Simulation summary

We ran DFT-r2SCAN on Mg2PtO4 (Imma, No. 74) and found that its energy above the convex hull is 11 meV per atom, its cohesive energy (E_coh) is 4.92 eV/atom, its mass per unit volume is 6.60 g/cm^3 and its E_form (SOC) is -2.012 eV/atom. When AgZnCl3 (C2/c, No. 15) is calculated with r2SCAN+rVV10, the energy above the convex hull is 15 meV per atom, the cohesive energy (E_coh) is 2.87 eV/atom and the mass per unit volume is 3.98 g/cm^3. When tetradymite-type Bi2TeSe2 is calculated with r2SCAN+rVV10, the energy above the convex hull is 41 meV per atom, the cohesive energy (E_coh) is 2.95 eV/atom, the mass per unit volume is 7.55 g/cm^3 and the E_form (SOC) is -0.252 eV/atom. Measurements on it find a density of 7.94 g/cm³ (skippenite, calculated from X-ray cell) and a formation enthalpy of -128 kJ/mol. We ran r2SCAN+U+rVV10 on CrH2Cl6 (C2/c, No. 15) and found that its energy above the convex hull is 101 meV per atom and its mass per unit volume is 2.34 g/cm^3. When Rb2ErTmSe4 (P2/m, No. 10) is calculated with r2SCAN+rVV10 (remark: 4f levels left out), the energy above the convex hull is 0.0 meV per atom and the mass per unit volume is 5.83 g/cm^3. When V2Te9 (C2/c, No. 15) is calculated with r2SCAN+rVV10, the energy above the convex hull is 89 meV per atom, the cohesive energy (E_coh) is 3.16 eV/atom, the mass per unit volume is 5.97 g/cm^3 and the E_form (SOC) is -0.205 eV/atom. We ran DFT-r2SCAN on Rb2NbO2F3 (Pnma, No. 62) and found that its energy above the convex hull is 0.0 meV per atom, its cohesive energy (E_coh) is 5.13 eV/atom and its mass per unit volume is 4.21 g/cm^3. When Ag5VS4Br2 (Amm2, No. 38) is calculated with DFT-r2SCAN, the energy above the convex hull is 17 meV per atom, the cohesive energy (E_coh) is 3.26 eV/atom and the mass per unit volume is 5.37 g/cm^3. We ran r2SCAN+rVV10 on Ba2LaInTe4 (P2/m) and found that its energy above the convex hull is 97 meV per atom, its cohesive energy (E_coh) is 4.29 eV/atom, its mass per unit volume is 5.48 g/cm^3 and its E_form (SOC) is -1.617 eV/atom. When Nb(AsF6)F4 (P-1, No. 2) is calculated with r2SCAN+rVV10, the energy above the convex hull is 0.0 meV per atom, the cohesive energy (E_coh) is 4.37 eV/atom and the mass per unit volume is 3.59 g/cm^3. When TlBiP2S7 (P21/c) is calculated with DFT-r2SCAN, the energy above the convex hull is 0.0 meV per atom, the cohesive energy (E_coh) is 3.30 eV/atom, the mass per unit volume is 4.21 g/cm^3 and the E_form (SOC) is -0.363 eV/atom. We ran r2SCAN+rVV10 on GdI2 (R3m, No. 160) and found that its energy above the convex hull is 0.0 meV per atom, its cohesive energy (E_coh) is 3.93 eV/atom, its mass per unit volume is 6.24 g/cm^3 and its E_form (SOC) is -1.516 eV/atom.